First-principles data

When MgZnO2 (P4/mmm) (+1.5% shear strain between [001] and [100]) is calculated with PBEsol, the mean NN distance is 2.118 angstrom, the distance from magnesium to the closest atom in its first coordination shell is 2.118 angstrom and the largest Mg–ligand distance in the first coordination shell is 2.123 angstrom.
When BiAsO$_4$ (I4$_1$/a, no. 88) is calculated with r2SCAN with spin-orbit coupling, the r²SCAN spin-splitting energy ΔE at the VBM is 0.000 meV, the α$_R$ (VBM, r2SCAN) is 0.00 eV Å, the spin splitting at the bottom of the conduction band with the r2SCAN meta-GGA is 0.000 meV, the Rashba coupling strength α$_R$ at the bottom of the conduction band in r2SCAN is 0.00 eV Å and the r2SCAN VBM valley splitting is 0.000 meV.
We ran HSE06 on RbKTa$_2$O$_6$ (P4/mmm, no. 123) and found that its calculated lowest direct bandgap is 3.97 eV.
We ran isotropic Eliashberg theory in r2SCAN on MgIn$_2$ (Cmmm, no. 65) and found that its superconducting transition temperature from isotropic Eliashberg theory is 1.5 K.
We ran r²SCAN on MoReOs (Ama2) and found that its modulus of elasticity in shear is 130 GPa and its elastic modulus (E) is 347 GPa.
We ran r²SCAN on MgZrN2 (R-3m) and found that its modulus of elasticity in shear is 134 GPa and its elastic modulus (E) is 325 GPa.
When a nanosheet of ordered GaTe$_{0.5}$S$_{0.5}$ (R3m, no. 160) (number of layers: 4) is calculated with PET-OMat-S+D3(BJ) (machine-learned potential), the cleavage energy E$_{cl}$ is 0.31 J/m^2.
When Nb (pressure: 1.5 GPa) is calculated with PBE, the compression modulus is 174 GPa. Measurements on Nb (Im-3m) at ambient pressure find a bulk modulus of 171.8 GPa (single crystal, from measured elastic constants).
When Na (P63/mmc) is calculated with PET-OMAD-S (machine-learned potential), the Debye characteristic temperature from elastic data is 163.3 K. As measured, Na (P63/mmc) has a Debye temperature of 159 K (hcp, calorimetric).
When beta-Sn (I4$_1$/amd, no. 141) is calculated with PET-OMAD-S (machine-learned potential), the lowest Γ-point phonon frequency excluding acoustic modes (imaginary reported as negative) is 40.91 cm^-1.
We ran PBEsol on Ga4PAsSb2 (I-42m) and found that its polycrystalline shear modulus in the Voigt-Reuss-Hill approximation is 36.88 GPa, its Young's modulus E in the Hill approximation is 92.20 GPa, its second-order elastic constant C$_{11}$ is 96.50 GPa, its second-order elastic constant C$_{12}$ is 43.87 GPa, its second-order elastic constant C$_{13}$ is 43.73 GPa and its second-order elastic constant C$_{33}$ is 97.25 GPa.
When CoO(OH) (Pmn2$_1$, no. 31) is calculated with r2SCAN+rVV10, the ρ$_{calc}$ is 5.65 g/cc and the energy of cohesion is 4.54 eV/atom. When CoO(OH) (R-3m) is measured, the density is 4.6 g/cm³.
When CsAsO$_3$ (Cmc2$_1$, no. 36) is calculated with HSE06, the calculated energy gap is 5.32 eV.
When RuAsS (Fdd2, no. 43) is calculated with r²SCAN, the ρ$_{calc}$ is 7.08 g/cc, the energy relative to competing phases is 15 meV per atom and the energy of cohesion is 4.62 eV/atom. In the lab, RuAsS (arsenopyrite type, P21/c) shows a density of 7.08 g/cm³ (298 K, X-ray density).
When Cs$_2$PtIrO$_4$ (C2/m, no. 12) is calculated with r²SCAN, the ρ$_{calc}$ is 6.82 g/cc, the energy relative to competing phases is 29 meV per atom, the energy of cohesion is 4.30 eV/atom and the DOS at the Fermi level is 0.25 per eV per atom.
We ran r²SCAN on Ge$_3$N$_4$ (P$\bar{4}$3m, no. 215) and found that its ρ$_{calc}$ is 5.57 g/cc, its energy relative to competing phases is 184 meV per atom and its energy of cohesion is 4.38 eV/atom. In the lab, Ge3N4 (phase not stated) shows a density of 5.25 g/cm³ (300 K).
When Ti$_5$Al$_2$C$_3$ MAX phase is calculated with r²SCAN, the solar absorptivity of a planar surface is 49 %, the Q$_{LSP}$ (−ε′/ε″) at 532 nm is 0.00, the reflectance at 532 nm is 45 % and the T$_{vis}$ (daylight, 10 nm thick film) is 27 %.
When K$_2$AuRhCl$_6$ (Fm$\bar{3}$m, no. 225) is calculated with r2SCAN+rVV10, the total magnetic moment per atom is 0.00 μB/atom.
We ran r²SCAN on Mn2PtTe (Cmme) and found that its minimum matching area on Fe(001) within 2% lattice mismatch is 115 Å² and its in-plane strain for the best simple epitaxial match to the iron (001) substrate is 8.7 %.
We ran r²SCAN on Mo$_5$GeB$_2$H (I4/mcm, no. 140) and found that its E$_{form}$ is -0.28 eV/atom.
We ran r²SCAN on CrV$_2$O$_6$ (Pc, no. 7) and found that its calculated lowest direct bandgap is 0.23 eV.
We ran PET-OMAD-S+D3(BJ) (machine-learned potential) on a nanosheet of ε-GaTe (number of layers: 3) and found that its cleavage energy E$_{cl}$ is 0.52 J/m^2.
We ran r²SCAN on TiTaC$_2$ (R$\bar{3}$m, no. 166) and found that its mean atomic volume is 10.6 Å^3/atom.
We ran r2SCAN+rVV10 on Sr$_3$Hg$_{11}$Te$_2$ (R$\bar{3}$m, no. 166) and found that its mean atomic volume is 28.1 Å^3/atom.